Calculated properties

| compound | space group | method | result |
|---|---|---|---|
| NbPdNiTe3 | P2_1/m | r2SCAN+rVV10 | volume of the unit cell 286.1 Å³; number of atoms in the cell 12 |
| CrAl | P4/nmm | LDA | volume of the conventional unit cell (4 atoms) 49.89 Å³; volume per atom 12.47 Å³ |
| PbPdTi | F-43m | GGA-PBEsol | unit cell volume (12 atoms) 241.6 Å³; volume per atom 20.13 Å³ |
| half-Heusler NiTiSi | - | SevenNet-l3i5 (machine-learned potential) | volume of the unit cell (12 atoms) 171.7 Å³ |
| CuK4RbSb2 | R-3m | r2SCAN+D4 | conventional cell volume (hexagonal axes) 863.2 Å³; number of atoms in the cell 24; volume per atom 35.96 Å³ |
| MgGeO2 | R-3m | PET-OMAD-S (machine-learned potential) | unit cell volume (hexagonal axes) 134.6 Å³; number of formula units Z 3 |
| nickel disilicide | I4/mcm | GGA-PBEsol | volume of the unit cell (Z = 4) 146.1 Å³ |
| AlB2-type YB2 | P6/mmm | GGA-PBEsol | unit cell volume 35.48 Å³; number of atoms in the cell 3 |
| InLuCsF7 | Amm2 | GGA-PBEsol | unit cell volume (20 atoms) 325.6 Å³ |
| Fe3CoNi6 | P21/m | GGA-PBEsol | conventional cell volume (Z = 2) 212.4 Å³ |
| MgCaS2 | P4/mmm | PET-MAD-S 1.6 (machine-learned potential) | unit cell volume (4 atoms) 82.37 Å³ |
| AlInSbP | Pmm2 | LDA | volume of the unit cell (4 atoms) 105.2 Å³ |
| AlGa3N3As | P3m1 | HSE | volume of the conventional unit cell 108.2 Å³; number of formula units Z 1 |
| ZnHg5Se5Te | Pmm2 | GGA-PBEsol | volume of the conventional unit cell (12 atoms) 345.2 Å³ |
| SrAgO2 | C2/m | r²SCAN | unit cell volume (16 atoms) 246.6 Å³ |
| rubidium chlorate | R3m | HSEsol | unit-cell volume (hexagonal axes) 256.8 Å³; number of atoms in the cell 15 |